Computed values

1. (11-20) Ti4SiC2Sb surface (P-6m2), 7.8 Å thin film: r2SCAN meta-GGA mean NN distance 2.216 angstrom, vertical distance between the film's topmost and bottommost nuclei 7.633 angstrom, minimum interatomic distance 1.991 angstrom
2. Ge3Si3N8 (C2), at the lattice parameters of Sn3Si3N8: HSE06 hybrid DFT mean NN distance 1.834 angstrom, mean Ge-site bond distance (CN = 4) 1.936 angstrom
3. TaPdTe4 (Cm), (100) biaxial strain, ε_∥ = +1%, ε_⊥ = 0: r2SCAN+rVV10 mean NN distance 2.711 angstrom, min. Pd–1NN distance 2.721 angstrom, maximum distance from Pd to its first-shell neighbors 3.244 angstrom
4. ScSe2, (001) surface slab, about 10 Å thick, with sulfur in place of the outermost selenium: DFT (PBEsol) mean NN distance 2.472 angstrom, thickness between the outermost atoms 8.401 angstrom, nearest-neighbor distance between a substituted site and the rest of the film 2.240 angstrom
5. Gd4PtHg2Ga (Pmmm), -2.25% [010] uniaxial strain, lateral dimensions fixed: DFT (PBEsol) mean NN distance 3.053 angstrom, min. Gd–1NN distance 3.004 angstrom, maximum distance from Gd to its first-shell neighbors 3.602 angstrom
6. CsCNSe (Pnma), (010) surface, 12.7 Å film: r2SCAN meta-GGA mean NN distance 1.834 angstrom, vertical distance between the film's topmost and bottommost nuclei 9.793 angstrom, minimum interatomic distance 1.181 angstrom
7. NaSrGeNbO6 (F-43m), at the lattice parameters of NaSrSnNbO6: HSE06 hybrid DFT mean NN distance 2.149 angstrom, mean Ge-site bond distance (CN = 6) 1.973 angstrom
8. WV2S2Se4 (P3m1), shear strain of +4.5% between the [11-20] and [1-100] directions: r2SCAN+D3(BJ) mean NN distance 2.439 angstrom, min. W–1NN distance 2.407 angstrom, maximum distance from W to its first-shell neighbors 2.448 angstrom